First-principles data

## LiCuAl₂S₄ (space group I4̄, no. 82)
r2SCAN+D4 results
electron band mass: 0.42 m_e

## La₄Fe₃IrSi₄ (space group P4̄m2, no. 115)
r2SCAN meta-GGA results
ρ: 6.86 g/cm³

## Mn₆FeSnN₂ (space group Fm3̄m, no. 225), (100)-oriented surface
r2SCAN meta-GGA results
remark: on the Mn2FeSn side of (100), with the saddle 0.33 eV below the gas
dissociative adsorption barrier of gas-phase H₂ (r2SCAN): 0 eV

## Na₂HgSiSe₄ (space group I4̄2m, no. 121)
r2SCAN+D3(BJ)-ATM results
low-frequency dielectric constant: 11

## Rb₄InSbBr₁₂ (space group P4/mmm, no. 123)
r2SCAN+rVV10 shifted to the HSE06 gap results
ordinary index n_o at 589 nm (E ⊥ c): 1.64
refractive index n_c at 589 nm: 1.61

## Tl₃Pb₂SbS₆ (space group C2/m, no. 12)
r2SCAN+rVV10 results
computed VBM–CBM gap: 0.2 eV

## Mn₂O₃F (space group Amm2, no. 38), at T = 600 K
r2SCAN+U results
frequency below which phonons contribute 50% of κ_L: 121 1/cm
frequency below which phonons contribute 90% of κ_L: 319 1/cm

## Rb₂RuO₄ (space group Pnma, no. 62)
r2SCAN and HSE06 results
remark: has imaginary modes
high-frequency dielectric constant: 2.77
ionic permittivity: 6.75
refraction index: 1.67
birefringence: 0.032
sub-gap reflectivity R: 0.062
electronic polarizability: 12.3 Å³ per formula unit

## AcRh₂Ge (space group Cmcm, no. 63)
r2SCAN meta-GGA results
average volume per atom: 21 Å³/atom

## NpTa2N5 (space group Cmcm)
r2SCAN meta-GGA results
magnetic moment per atom: 0.0 μB/atom

## Ti₃SnC₂ MAX phase
r2SCAN meta-GGA results
average volume per atom: 13 Å³/atom

## Fr₂UCl₆ (space group P3̄m1, no. 164)
r2SCAN+U results
density of states effective mass for electrons: 12 m_e
N_C (300 K): 9.8e+20 cm⁻³
gap to the next-higher conduction band in the same spin channel: 0.00 eV
ΔE from CBM to opposite-spin CBM: 0.92 eV
hole mass: 19 m_e
m_h* (DOS): 6.1 m_e

## YSc₂In (space group Immm, no. 71)
r2SCAN meta-GGA results
interband imaginary permittivity ε″ at 3 eV: 11
interband imaginary permittivity ε″ at 5 eV: 5.6

## FeCo2Be (space group Fm-3m)
r2SCAN meta-GGA results
bulk modulus B: 196 GPa

## CoSbS (space group P2₁3, no. 198)
r2SCAN shifted to the HSE06 gap results
direct optical absorption coefficient α at λ = 589 nm: 24 per μm
ideal solar conversion efficiency of a 0.5 micron thick PV cell without phonon-assisted absorption: 26.1 %

## BaPbTiNbO₆ (space group F4̄3m, no. 216)
r2SCAN meta-GGA results
remark: with spin-orbit coupling
formation energy ΔE_cp relative to the most competing phases: 92 meV atom⁻¹

## Lu2V2O7 (space group P1)
r2SCAN+U results
F_vib(50 K): 66 meV atom⁻¹
F_vib(100 K): 64 meV atom⁻¹
F_vib(200 K): 54 meV atom⁻¹
F_vib(298 K): 36 meV atom⁻¹
F_vib(600 K): -54 meV atom⁻¹
F_vib(1000 K): -229 meV atom⁻¹

## CaNi2SiP (space group I4mm)
r2SCAN meta-GGA results
formation energy from the elements: -0.8 eV atom⁻¹

## Sc₈Ti (space group I4/mmm, no. 139)
r2SCAN meta-GGA results
worst-axis ρ_0λ: 24.9 ×10⁻¹⁶ Ω m²
degree of spin polarization of the current: 16 %

## Li₂TlBi (space group P6₃/mmc, no. 194)
r2SCAN+rVV10 results
ρ: 7.84 g/cm³
formation energy ΔE_cp relative to the most competing phases: 33 meV atom⁻¹
cohesive energy per atom: 2.43 eV atom⁻¹
Fermi-level density of states: 0.01 per eV per atom

## CaNi4Si2 (space group I4/mcm)
PET-OMat-S (machine-learned potential) results
C44: 21.04 GPa
Poisson's ratio (Voigt–Reuss–Hill average): 0.379
longitudinal sound velocity v_l (polycrystalline): 5.808 km/s
speed of sound (shear waves, polycrystal): 2.563 km/s
Debye temperature from elastic constants: 360.7 K

## Ba₆Sr₂CaZn₃ (space group Cmm2, no. 35)
r2SCAN meta-GGA results
computed VBM–CBM gap: 0.0 eV

## CsMnSn3O8 (space group P1)
HSE06 hybrid DFT results
maximum absolute site-projected moment within Mn spheres: 3.35 Bohr magnetons

## cubic BP(110)/cubic AlSb(110)
r2SCAN+rVV10 with HSE06 band edges results
valence band offset of the film with respect to the substrate: 0.30 eV
conduction band offset of the film with respect to the substrate: 0.70 eV

## YTi₄N₆ (space group Cmcm, no. 63)
r2SCAN meta-GGA results
lightness (L*): 63
CIE a*: -1
CIELAB b* (+ yellow, − blue): -10
C* (CIELAB color): 10

## BaYAgSe3 (space group Cmcm)
r2SCAN+rVV10 results
bulk modulus B: 51 GPa

## Sr₄Pd₄Si₃ (space group C2/c, no. 15)
r2SCAN meta-GGA results
Sr 4d partial density of states at the Fermi level per eV per Sr atom: 0.30
Pd 4d partial density of states at the Fermi level per eV per Pd atom: 0.23
Si 3p partial density of states at the Fermi level per eV per Si atom: 0.54

## SrPdS₂O (space group Cmcm, no. 63)
vdW-DF3-opt2 results
electronic density of states near the Fermi level (within about 0.2 eV): 0.470 states/eV per atom

## L12 Mn3Sb (space group Pm-3m)
r2SCAN meta-GGA results
ω_max: 232 1/cm
mean vibrational frequency: 146 1/cm
equivalent Debye temperature for the first phonon frequency moment: 280 K
max. phononic bandgap width: 0 1/cm
zero-point energy: 27.2 meV atom⁻¹
c_V(298 K): 0.333 J/(g K)

## Li₃PSe₄ (space group Pmn2₁, no. 31), (010) biaxial strain, ε = -2.4%
PET-MAD-S 1.6+D3(BJ) (machine-learned potential) results
energy relative to the unstrained structure: 3.453 meV atom⁻¹
mean in-plane stress σ_∥ (positive = tensile): -1.030 GPa

## Rb₂UO₂Cl₄·2H₂O (space group P1̄, no. 2), (001)-oriented surface, terminated by H (out of ClH), with OH, Cl (out of ClH) and Rb beneath, from the bulk band edges
r2SCAN meta-GGA results
surface ionization potential: 7.8 eV

## Sr₄Ti₃IrO₁₂ (space group P4/m, no. 83), (100)-oriented surface, terminated by 2 O, with Sr₂Ti₂O₂ beneath, from the bulk band edges
r2SCAN meta-GGA results
surface electron affinity χ: 5.0 eV